Simulation summary

We ran r2SCAN with HSE06 band edges on interstitial Cu in delafossite CuInO2 (R-3m) (in the growth that favours it most) and found that its midgap formation energy is 1.51 eV.

We ran r2SCAN with HSE06 band edges on the Y_Sc defect in hexagonal YScO3 (yttrium scandate) (No. 185) (in the growth limit that most favours this defect) (remark: further charges may be stable) and found that its midgap formation energy is 0.42 eV.

We ran r2SCAN+rVV10 with HSE06 band edges on the V_Se defect in NaCl-type calcium selenide (in the growth limit that most favours this defect) (remark: further charges may be stable) and found that its midgap formation energy is -0.29 eV.

We ran r2SCAN with HSE06 band edges on the H_i defect in cubic RhSbSe (No. 198) (in the growth limit that most favours this defect) and found that its midgap formation energy is 1.29 eV.

We ran r2SCAN+rVV10 with HSE06 band edges on the Zn_i defect in rhombohedral ZnK4As2 (No. 166) (in the growth limit that most favours this defect) (remark: further charges may be stable) and found that its midgap formation energy is 1.15 eV.

When the Ca_La defect in hexagonal LaHPo (No. 187) (in the growth limit that most favours this defect) is calculated with r2SCAN with HSE06 band edges (remark: further charges may be stable), the midgap formation energy is 1.63 eV.

When the F_S defect in cubic Zn3CdS4 (No. 215) (in the growth limit that most favours this defect) is calculated with r2SCAN with HSE06 band edges (remark: further charges may be stable), the midgap formation energy is 0.78 eV.

We ran r2SCAN+rVV10 with HSE06 band edges on the V_Mg defect in tetragonal Sn2HgMgP4 (No. 82) (in the growth limit that most favours this defect) (remark: further charges may be stable) and found that its midgap formation energy is 2.19 eV.

We ran r2SCAN with HSE06 band edges on the Te_Ca defect in double perovskite calcium orthotellurate (2a site (0, 0, 0), most favorable growth conditions for the defect) (remark: further charges may be stable) and found that its midgap formation energy is 2.21 eV.

We ran r2SCAN with HSE06 band edges on the Sr_Ga defect in triclinic Ga4Sr3O9 (No. 2) (Wyckoff 2i, x = 0.25, y = 0.75, z = 0.44, growth conditions giving the defect its lowest formation energy) and found that its midgap formation energy is 2.06 eV.

We ran r2SCAN with HSE06 band edges on the V_Se defect in orthorhombic Ga5P3Se3 (No. 25) (1b site (0, 0.5, 0.26), under growth conditions most favorable to the defect) and found that its midgap formation energy is 1.26 eV.

We ran r2SCAN+rVV10 with HSE06 band edges on the Zn_As defect in monoclinic ZnAs2O4 (zinc metaarsenite) (No. 14) (crystallographic site 4e at (0.01, 0.73, 0.09), synthesis conditions most favoring the defect) (remark: further charges may be stable) and found that its midgap formation energy is 1.58 eV.